Simulation summary

CaNi2Al [R-3m, #166]
functional: MS1
unit cell volume (hexagonal axes): 218.1 Å³
number of formula units Z: 3
volume per atom: 18.17 Å³

SnGeO [Ama2, #40]
functional: r2SCAN+rVV10
unit cell volume: 225.7 Å³
number of atoms in the cell: 12
volume per atom: 18.81 Å³

BaCaTiO4 [I4mm, #107]
functional: rigid-ion Morse (force field)
unit cell volume (Z = 2): 195.4 Å³

SbAsTe3 [C2/m, #12]
functional: rVV10
unit cell volume: 653.1 Å³
number of formula units Z: 4

chalcopyrite copper gallium selenide [I-42d, #122]
functional: GGA-PBEsol
unit cell volume: 347.4 Å³
number of formula units Z: 4

Fe3Al2B2 [Cmmm, #65]
functional: MACE-MPA-0 (machine-learned potential)
unit cell volume: 134.5 Å³
number of formula units Z: 2

YNbGa [P4/nmm, #129]
functional: GGA-PBEsol
unit cell volume: 126.7 Å³
number of atoms in the cell: 6
volume per atom: 21.12 Å³

KYO2 [R-3m, #166]
functional: r²SCAN
unit cell volume (hexagonal axes, Z = 3): 192.2 Å³

Tl2HgSe4 [I-4, #82]
functional: r2SCAN+rVV10
unit cell volume (14 atoms): 409.6 Å³

V3SiO [Cmcm, #63]
functional: r²SCAN
unit cell volume (Z = 4): 225.8 Å³
volume per atom: 11.29 Å³

Ru3O4 [Pmn21, #31]
functional: r²SCAN
unit cell volume: 767.9 Å³
number of atoms in the cell: 70

Ga2AlNAs2 [I-4m2, #119]
functional: GGA-PBEsol
unit cell volume (12 atoms): 220.8 Å³

Zr11N12 [P-3m1]
functional: r²SCAN
unit cell volume: 280.1 Å³
number of formula units Z: 1
volume per atom: 12.18 Å³

bismuth scandate [R3m, #160]
functional: MACE-MPA-0+D3(BJ) (machine-learned potential)
unit cell volume (hexagonal axes, Z = 3): 221.4 Å³

Y3Cu2Pd2Ga4 [Cm]
functional: GGA-PBEsol
unit cell volume (Z = 2): 396.6 Å³

AlB2-type titanium diboride
functional: GGA-PBEsol
unit cell volume: 25.11 Å³
number of formula units Z: 1

Zr2Ni2GaSb [I-42d, #122]
functional: PET-OMat-S (machine-learned potential)
unit cell volume (24 atoms): 437.4 Å³

ErAcO3 [Pnma, #62]
functional: r²SCAN
unit cell volume: 312.2 Å³
number of formula units Z: 4
volume per atom: 15.61 Å³

CsFeF4 [I41/a]
functional: r2SCAN+U
unit cell volume: 490.3 Å³
number of formula units Z: 4

In3AlB2N6 [P31m, #157]
functional: GGA-PBE
unit cell volume (12 atoms): 138.9 Å³

Ni3Ga2VO8 [R-3m]
functional: PBE+U
unit cell volume (hexagonal axes, 42 atoms): 441.0 Å³

TiPd2 [Fmmm, #69]
functional: HSE
unit cell volume: 182.0 Å³
number of atoms in the cell: 12
volume per atom: 15.17 Å³

perovskite strontium cobaltite
functional: SevenNet-l3i5 (machine-learned potential)
unit cell volume (5 atoms): 57.82 Å³

AuInTeSe [P4mm, #99]
functional: GGA-PBEsol
unit cell volume: 190.6 Å³
number of atoms in the cell: 8